Calculated properties

Fe3W2P in P6_3/mmc by GGA-PBEsol → unit cell volume (Z = 2) 140.1 Å³
cubic cesium tin chloride in Pm-3m by PET-OMat-S (machine-learned potential) → unit-cell volume (5 atoms) 179.0 Å³
K2Rb2CsH5 in C2/m by SevenNet-l3i5 (machine-learned potential) → unit cell volume 542.2 Å³, number of formula units Z 2
In2ScN3 in Cmc2_1 by r²SCAN → unit cell volume 363.6 Å³, number of formula units Z 4, volume per atom 15.15 Å³
CdCa2Te3 in P-3m1 by r²SCAN → cell volume V 186.7 Å³, number of atoms in the cell 6
B1 indium arsenide by GGA-PBEsol → cell volume (8 atoms) 180.1 Å³, volume per atom 22.51 Å³
K2TeCl4Br2 in I4/mmm by optB88-vdW → unit cell volume (Z = 2) 550.1 Å³
titanium dioxide in P-3m1 by r²SCAN+U → cell volume V 36.69 Å³, number of atoms in the cell 3